Computed values

hafnium(IV) sulfide [P-3m1, no. 164], carriers: holes | a thermal average over PBEsol's bands (fitted to HSE06's, with spin-orbit coupling) | HSE06 hole conductivity mass m*_cond 0.615 mₑ